compound	symmetry	method	result
Ba2GeSe4	P21/m	PET-OMAD-S (machine-learned potential)	unit cell volume (14 atoms) 421.4 Å³; volume per atom 30.10 Å³
KYCdN2	P-4m2	r2SCAN	unit cell volume 112.2 Å³; number of formula units Z 1; volume per atom 22.44 Å³
MoN	P63/mmc	LDA	unit cell volume (Z = 4) 77.21 Å³
Rh2Ga2Sn	P-3m1, No. 164	r2SCAN+SOC	unit cell volume 84.58 Å³; number of atoms in the cell 5
TiTaMoCo	F-43m, No. 216	r2SCAN	unit cell volume 237.2 Å³; number of formula units Z 4
half-Heusler zirconium nickel stannide	F-43m, No. 216	PET-OMat (a learned potential that was trained on PBE), at its own relaxed structure and not DFT's	unit cell volume (Z = 4) 231.1 Å³
K3TiF7	P4/mbm	PET-MAD-S 1.6 (machine-learned potential)	unit cell volume (Z = 2) 345.8 Å³
NiVTe2	P-3m1, No. 164	r2SCAN+rVV10	unit cell volume 83.36 Å³; number of formula units Z 1
ordered MnAl0.5Ga0.5	P4/mmm, No. 123	r2SCAN	unit cell volume 53.68 Å³; number of atoms in the cell 4; volume per atom 13.42 Å³
ZnBr2 (zinc(II) bromide)	I4_1/acd, No. 142	OFR2	unit cell volume 2770 Å³; number of atoms in the cell 96
PtB (platinum monoboride)	P6_3/mmc, No. 194	r2SCAN	unit cell volume (Z = 2) 44.00 Å³
InGaPAs	R3m	PBE	unit cell volume (hexagonal axes, 12 atoms) 307.2 Å³; volume per atom 25.60 Å³
GaTi2TaO8	Pmmm, No. 47	r2SCAN	unit cell volume 128.2 Å³; number of formula units Z 1; volume per atom 10.68 Å³
SiGeO4	Cmmm	LDA	unit cell volume 101.3 Å³; number of formula units Z 2
TiSi2-type titanium digermanide	-	PET-OMat-S (machine-learned potential)	unit cell volume 388.6 Å³; number of formula units Z 8
BaSrRhGe	R3m, No. 160	SG4	unit cell volume (hexagonal axes, 12 atoms) 408.1 Å³; volume per atom 34.01 Å³
Na4PuO4(OH)3·2H2O	P-1	r2SCAN+U	unit cell volume 457.4 Å³; number of formula units Z 2
FePt2	I4/mmm	r2SCAN	unit cell volume 86.22 Å³; number of formula units Z 2; volume per atom 14.37 Å³
RuRh	R-3m, No. 166	SCAN	unit cell volume (hexagonal axes, Z = 6) 159.8 Å³
Co3Pd4Ni3	Cm, No. 8	EAM (force field)	unit cell volume (Z = 2) 255.3 Å³; volume per atom 12.77 Å³
ilmenite-type nickel titanium trioxide	-	SevenNet-l3i5 (machine-learned potential)	unit cell volume (hexagonal axes) 311.6 Å³; number of atoms in the cell 30; volume per atom 10.39 Å³
MnFe3	P4/mmm, No. 123	MEAM (force field)	unit cell volume 47.39 Å³; number of formula units Z 1
2H-plumbous iodide	-	r2SCAN+D3(BJ)	unit cell volume 128.8 Å³; number of atoms in the cell 3
Mg5Zr7	Cm, No. 8	r2SCAN	unit cell volume 549.1 Å³; number of formula units Z 2; volume per atom 22.88 Å³